{"compound": "Li5Mg2Cd2ZnTe5Br5", "space_group": "Pmn21", "method": "DFT (r2SCAN)", "volume of the unit cell [Å³]": 1190, "number of formula units Z": 2}